CaHgPb [P6_3/mmc, #194]
functional: DFT (r2SCAN)
formation energy from the elements: -0.43 eV per atom

RuIr [P4/mmm, #123], constrained to the NbIr lattice
functional: PET-OMAD-S (machine-learned potential)
min. optical phonon freq. at Γ (imag. as negative): 83.71 cm^-1

HgI [R-3m, #166]
functional: HSE06+D3
formation energy from the elements: -0.19 eV per atom
observed: Hg2I2 (I4/mmm): formation enthalpy = -29 kcal/mol (yellow form)

YTe [P-6m2]
functional: DFT (r2SCAN)
remark: doubtful: it includes the strain energy of another functional's geometry
formation energy from the elements: -1.50 eV per atom